When Ta2Mn3Ir (space group R-3m) is calculated with r²SCAN, the magnetic moment per atom is 0.00 μ_B/atom.

We ran HISS on CsUF6 (space group R-3) and found that its magnetic moment per atom is 0.12 μ_B/atom.

We ran AM05 on Pt3Co2 (space group Cmmm) and found that its magnetic moment per atom is 1.00 μ_B/atom.

We ran r²SCAN on Ca3Ru4Ge4 (space group I-43m) and found that its magnetic moment per atom is 0.00 μ_B/atom.

When BaSr4Ca (space group C2/m) is calculated with r²SCAN, the magnetic moment per atom is 0.00 μ_B/atom.

When LiSr2PuO6 (space group P21/c) is calculated with r²SCAN, the magnetic moment per atom is 0.00 μ_B/atom.

We ran r²SCAN on RaAm(PO4)2 (space group C2/c) and found that its magnetic moment per atom is 0.42 μ_B/atom.

When NiPd3Ga (space group C2/m) is calculated with r²SCAN, the magnetic moment per atom is 0.22 μ_B/atom.

We ran r²SCAN on Na4CeSc3Se8 (space group R-3m) and found that its magnetic moment per atom is 0.06 μ_B/atom.

When Mg2NiCd (space group Fm-3m) (on the lattice of Mg2NiCu) is calculated with AM05, the magnetic moment per atom is 0.00 μ_B/atom.

We ran r²SCAN on V5RhIr4 (space group P4/mmm) and found that its magnetic moment per atom is 0.27 μ_B/atom.

When Cd3Ga2Si2As2P2S4 (space group P2) is calculated with r²SCAN, the magnetic moment per atom is 0.00 μ_B/atom.

We ran r²SCAN on Sr2Ni3N2 (space group Cmce) and found that its magnetic moment per atom is 0.00 μ_B/atom.

When CaSn2 (space group C2/m) is calculated with r²SCAN+rVV10, the magnetic moment per atom is 0.00 μ_B/atom.

We ran HSE on BaYAgSe3 (space group Cmcm) and found that its magnetic moment per atom is 0.00 μ_B/atom.

We ran r²SCAN+U on Ba4La4Cu4Ti4O23 (space group P4/mmm) and found that its magnetic moment per atom is 0.00 μ_B/atom.